| crystal | symmetry | method | real part ε_1 of the complex permittivity for 633 nm light | Im(ε) at 633 nm |
|---|---|---|---|---|
| Sc4PtSnO | Cmcm | r²SCAN | 5.5 | 19 |
| ZrRhPd | Cmmm | r²SCAN | 11 | 26 |
| BaNbS3 | P6_3/mmc | r²SCAN | 11 | 5.7 |
| NbV2Mo | Pmma | r²SCAN | -5.1 | 28 |
| Ti3Nb3Ge2Si | P-62m | r²SCAN | -5.5 | 32 |
| Ba6Ag16N | Im-3m | r²SCAN | -6.3 | 10 |
| La6InBi | P4/mmm | r²SCAN | -11 | 17 |
| Ca3Ni3In | Cmcm | r²SCAN | -5.0 | 15 |
| Ni3Pt2Ga8 | Cmmm | r²SCAN | -6.3 | 11 |
| TiV5Mo4 | P4/mmm | r²SCAN | -0.30 | 27 |
| BiIn4SnSe8 | R3m | r2SCAN+rVV10 | 8.5 | 2.7 |
| BiPtSe | P3m1 | r²SCAN | 0.91 | 18 |